First-principles data

Q: What does r²SCAN give for trigonal InMg2Ca6 in P-3m1, trigonal (remark: metallic, and in good metals electrons carry most of the heat)?
A: The amorphous limit of the lattice thermal conductivity is 0.46 W m⁻¹ K⁻¹.